ordered W0.5Mo0.5C in Pmm2 by r2SCAN meta-GGA → permittivity at 633 nm (ε1) 20, permittivity at 633 nm (ε2) 13
Na4H2O in Pbam by r²SCAN shifted to the HSE06 gap → refractive index at long wavelengths 1.63, electronic permittivity 2.66, refractive index at 589 nm 1.68, birefringence at long wavelengths 0.050, birefringence at 589 nm 0.058, Abbe number 16
PdSb2S4 in P21/c by HSE06 + spin-orbit coupling → undoped carriers of each sign (900 K) 2.7e+16 per cm³
Li7USe6 in R3 by r2SCAN meta-GGA → calculated least direct gap 1.46 eV, calculated band gap with spin-orbit coupling 1.23 eV
ordered Mg0.75Zn0.25O in Pm-3m, +2% biaxial (001) strain at constant perpendicular cell length by HSE06 hybrid DFT → calculated smallest direct gap 4.780 eV
ordered AlP0.25As0.5Sb0.25 in Amm2 by r²SCAN+D3(BJ)-ATM → calculated widest gap near the Fermi level 1.078 eV, calculated gap between filled and empty levels 1.078 eV
NaAgPuBr6 in P-31c by r²SCAN+rVV10 → electron mass (in the ab plane) 23 m_e, electron mass (along c) 4.3 m_e
bismuth copper oxyselenide (BiCuOSe) in P4/nmm by AM05 → isotropic shear modulus 34.4 GPa, isotropic Young's modulus 90.9 GPa, isotropic Poisson's ratio 0.320, elastic constant C11 150 GPa, elastic constant C12 67.3 GPa, elastic constant C13 61.3 GPa; vs lab value: Young's modulus 76.5 GPa (tetragonal, ZrSiCuAs type), Poisson's ratio 0.25